{"compound": "copper silicide (Cu13Si2)", "space_group": "P-1, No. 2", "method": "r2SCAN", "magnetic moment [μB/formula unit]": 0.00}
{"compound": "uranium nickel phosphide (UNiP2)", "space_group": "P4/nmm, No. 129", "method": "PBEsol", "remark": "another spin order may be lower", "total magnetic moment [μB per formula unit]": 1.10}